{"formula": "KCuO2", "sg": "Cmcm", "xc": "r2SCAN+rVV10", "unit-cell volume [Å³]": 268.2, "number of atoms in the cell": 16}
{"formula": "Ta", "sg": "Im-3m", "xc": "EAM (force field)", "volume of the unit cell (2 atoms) [Å³]": 36.07, "volume per atom [Å³]": 18.03}
{"formula": "Pd3Pt2Ni3", "sg": "R3m, no. 160", "xc": "GGA-PBEsol", "cell volume V (hexagonal axes) [Å³]": 320.2, "number of formula units Z": 3, "volume per atom [Å³]": 13.34}
{"formula": "ScAg3Hg2", "sg": "Amm2", "xc": "r²SCAN", "cell volume V [Å³]": 461.3, "number of atoms in the cell": 24}
{"formula": "Bi2N", "sg": "R-3m, no. 166", "xc": "HSE06+D3(BJ)", "cell volume (hexagonal axes, 18 atoms) [Å³]": 363.5, "volume per atom [Å³]": 20.20}
{"formula": "SrCuTeF", "sg": "P4/nmm, no. 129", "xc": "r2SCAN+rVV10", "unit-cell volume [Å³]": 162.3, "number of atoms in the cell": 8}
{"formula": "AgCu2Al3In", "sg": "Amm2, no. 38", "xc": "GGA-PBEsol", "unit cell volume (28 atoms) [Å³]": 441.1, "volume per atom [Å³]": 15.75}
{"formula": "NbNiSi", "sg": "Imma, no. 74", "xc": "rev-vdW-DF2", "cell volume [Å³]": 157.0, "number of atoms in the cell": 12, "volume per atom [Å³]": 13.08}
{"formula": "SrSnGeO5", "sg": "C2/c, no. 15", "xc": "r2SCAN+rVV10", "volume of the conventional unit cell (32 atoms) [Å³]": 428.2}
{"formula": "GaAlSb2", "sg": "P3m1", "xc": "PBEsol+D3(BJ)", "unit cell volume [Å³]": 111.6, "number of formula units Z": 1}
{"formula": "CaMg2Hg2", "sg": "I4/mmm, no. 139", "xc": "LDA", "unit cell volume [Å³]": 227.1, "number of formula units Z": 2, "volume per atom [Å³]": 22.71}
{"formula": "Ti2V4TaNbSi8", "sg": "Amm2, no. 38", "xc": "SevenNet-l3i5 (machine-learned potential)", "remark": "doubtful: it relaxed to a cell whose proportions differ from the given one's by over 8%", "volume of the unit cell (32 atoms) [Å³]": 460.8, "volume per atom [Å³]": 14.40}
{"formula": "SrMgCd5", "sg": "I-4m2", "xc": "GGA-PBEsol", "volume of the unit cell [Å³]": 321.5, "number of atoms in the cell": 14}
{"formula": "B2 AuLu", "sg": "Pm-3m, no. 221", "xc": "PET-OMAD-S (machine-learned potential)", "unit cell volume (2 atoms) [Å³]": 42.46}
{"formula": "MgZr2O5", "sg": "Cmcm, no. 63", "xc": "r²SCAN", "unit-cell volume [Å³]": 430.7, "number of formula units Z": 4}
{"formula": "YNiCuZn", "sg": "R3m, no. 160", "xc": "HSE", "unit-cell volume (hexagonal axes) [Å³]": 205.6, "number of atoms in the cell": 12}